Computed values

crystal & symmetry & system & theory & result \\
\hline
rhombohedral SbI3 & R-3 & Sn at the Sb position (SnSb) & r2SCAN+rVV10 with HSE06 band edges & number of unpaired electrons in the +1 charge state 0.00; number of unpaired electrons in the 0 charge state 1; number of unpaired electrons in the -1 charge state 0.00 \\
MgSiAsP & I2_12_12_1 & C at the P position (CP) & r2SCAN with HSE06 band edges & number of unpaired electrons in the 0 charge state 1; number of unpaired electrons in the -1 charge state 0.00 \\